First-principles data

compound & symmetry & theory & absorptive part of the interband relative permittivity at 3 eV & absorptive part of the interband relative permittivity at 5 eV \\
\hline
Ti$_3$Ni$_2$Si$_3$ (titanium nickel silicide) & #63 & DFT-r2SCAN & 13 & 10 \\